Calculated properties

crystal & space group & theory & visible light transmission (VLT) through a 10 nm film [%] & spectral extent of optical hyperbolicity [eV] & average imaginary part of the interband relative permittivity (800–2500 nm) \\
\hline
SrYIn4O8 & R3m & r2SCAN meta-GGA & 92 & 0.13 & 0.37 \\
Sr5Ag2N & Fmmm & r2SCAN+rVV10 & 61 & 0.00 & 18 \\
trigonal Y3As2Te & No. 164 & r2SCAN+rVV10 & 58 & 0.30 & 8.5 \\
orthorhombic BaAg2AsSe4 & No. 23 & r2SCAN+rVV10 & 49 & 0.00 & 2.1 \\
orthorhombic Ba3Nb2O7 & No. 65 & r2SCAN+rVV10 & 96 & 0.51 & 7.2 \\
monoclinic RbBi2F8 & No. 12 & r2SCAN meta-GGA & 93 & 0.37 & 0.67 \\
rhombohedral Ca3Y3MgTe8 & No. 166 & r2SCAN+rVV10 & 81 & 0.00 & 0.36 \\